Simulation summary

formula, space group, functional, result
CrAlSe3, Cmc21, rev-vdW-DF2, unit-cell volume 445.5 Å³; number of atoms in the cell 20
orthorhombic PtNiGe₂, Pmc2₁, PBE, conventional cell volume (Z = 2) 122.3 Å³
monoclinic Pb₃Sn₂Se₂Te₃, C2/m, SevenNet-0 (machine-learned potential), conventional cell volume (20 atoms) 646.5 Å³
Rb₂AgInCl₆ double perovskite, -, PET-OMAD-S (machine-learned potential), volume of the conventional unit cell 1095 Å³; number of atoms in the cell 40
wurtzite BP, P63mc, r2SCAN-L, unit cell volume (Z = 2) 46.70 Å³
triclinic C₂₃H₁₁F₅Se₂S₂, P1̄, HSE06+D3(BJ), volume of the conventional unit cell 1024 Å³; number of formula units Z 2
rhombohedral Nb₂PTe₂, R3̄m, r2SCAN+rVV10, volume of the unit cell (hexagonal axes) 339.0 Å³; number of atoms in the cell 15
trigonal Pt₄SSe₅Te₂, P3m1, PBE+D3(BJ), conventional cell volume 244.1 Å³; number of formula units Z 1
MgAg5Zn4, P4/mmm, r2SCAN, cell volume V (10 atoms) 159.9 Å³
trigonal Cs₂PbF₆, P3̄m1, r2SCAN+rVV10, unit cell volume (Z = 1) 172.0 Å³
tetragonal Hf₂ZrFe₃, P4/mmm, r2SCAN, cell volume V 93.78 Å³; number of formula units Z 1; volume per atom 15.63 Å³
tetragonal CaZr₂Pt₂, I4/mmm, MS-B86bl, cell volume V (10 atoms) 230.7 Å³
orthorhombic ZnGeAs₂, Pmc2₁, r2SCAN, unit-cell volume 180.2 Å³; number of formula units Z 2
Ag2AlBSe4, I-4, r2SCAN, unit cell volume 349.5 Å³; number of atoms in the cell 16
orthorhombic K₄H₃Br, Pmmm, vdW-DF3-opt2, cell volume (8 atoms) 209.5 Å³
orthorhombic Ge₂Si, Cmcm, PBE, unit cell volume (24 atoms) 543.8 Å³; volume per atom 22.66 Å³